compound & space group & method & result \\
\hline
cubic Ga$_2$Mn$_6$CN & Fm-3m, cubic & r²SCAN & CIE L* 77; color coordinate a* -3; CIELAB b* (+ yellow, − blue) 3; CIELAB chroma C* 4 \\
rhombohedral Pd$_4$CuSe$_8$ & R-3m, rhombohedral & r²SCAN & CIE L* 80; color coordinate a* -2; CIELAB b* (+ yellow, − blue) 4; CIELAB chroma C* 5 \\
La2Cu3InAl4 & P-4m2 & r²SCAN & CIE L* 78; color coordinate a* 0.00; CIELAB b* (+ yellow, − blue) -2; CIELAB chroma C* 2 \\
TiNiPtIn & F-43m & r²SCAN & CIE L* 75; color coordinate a* 3; CIELAB b* (+ yellow, − blue) -2; CIELAB chroma C* 4 \\
TiPd4Al & C2/m & r²SCAN & CIE L* 77; color coordinate a* 1; CIELAB b* (+ yellow, − blue) -4; CIELAB chroma C* 4 \\
monoclinic Bi$_2$SnLa$_4$Se & P2/m, monoclinic & r²SCAN+rVV10 & CIE L* 65; color coordinate a* 0.00; CIELAB b* (+ yellow, − blue) -2; CIELAB chroma C* 2 \\
La6Ni2Al & Immm & r²SCAN & CIE L* 82; color coordinate a* 0.00; CIELAB b* (+ yellow, − blue) 3; CIELAB chroma C* 3 \\
Ag2PrGe2 & I4/mmm, #139 & r²SCAN & CIE L* 74; color coordinate a* -1; CIELAB b* (+ yellow, − blue) 0.00; CIELAB chroma C* 1 \\
tetragonal Pt$_3$IrSr$_2$Si$_4$ & P-4m2, tetragonal & r²SCAN & CIE L* 80; color coordinate a* 1; CIELAB b* (+ yellow, − blue) 9; CIELAB chroma C* 9 \\
tetragonal Pd$_2$IrHf & P4/mmm, tetragonal & r²SCAN & CIE L* 79; color coordinate a* 1; CIELAB b* (+ yellow, − blue) -6; CIELAB chroma C* 6 \\
trigonal AlAu$_3$Ag$_7$ & P3m1, trigonal & r²SCAN & CIE L* 92; color coordinate a* -2; CIELAB b* (+ yellow, − blue) 13; CIELAB chroma C* 13 \\
monoclinic Al$_2$Ga$_5$Mg$_5$ & C2/m, monoclinic & r²SCAN & CIE L* 91; color coordinate a* 0.00; CIELAB b* (+ yellow, − blue) 0.00; CIELAB chroma C* 0.00 \\
NaZn13-type Co$_{13}$La & - & r²SCAN & CIE L* 80; color coordinate a* 3; CIELAB chroma C* 3 \\
rhombohedral AlRh$_3$Y$_2$ & R-3m, rhombohedral & r²SCAN & CIE L* 80; color coordinate a* 0.00; CIELAB b* (+ yellow, − blue) -2; CIELAB chroma C* 2 \\
Y2ScCu & P4mm & r²SCAN & CIE L* 77; color coordinate a* -3; CIELAB b* (+ yellow, − blue) 4; CIELAB chroma C* 5 \\
rhombohedral IrFe$_6$Ge & R-3m, rhombohedral & r²SCAN & CIE L* 81; color coordinate a* -1; CIELAB b* (+ yellow, − blue) 8; CIELAB chroma C* 8 \\